Simulation summary

formula; symmetry; theory; remark; result
NaGaCr4S8; F-43m, cubic; DFT (r2SCAN); -; "spin polarisation of the current along its most favourable direction 0.00 %; max. AM spin splitting 0.00 eV; mean altermagnetic band splitting 0.000 eV; energy gain of the most stable altermagnetic configuration over the lowest non-altermagnetic one -56.0 meV per magnetic atom"
Cr2Ge3O9; C2/c, monoclinic; DFT (r2SCAN); not an altermagnet; "spin polarisation of the current along its most favourable direction 0.00 %; max. AM spin splitting 0.00 eV; mean altermagnetic band splitting 0.000 eV"
Li3Cr4O8; P1, triclinic; r2SCAN+U; not an altermagnet; "spin polarisation of the current along its most favourable direction 0.00 %; max. AM spin splitting 0.00 eV; mean altermagnetic band splitting 0.000 eV"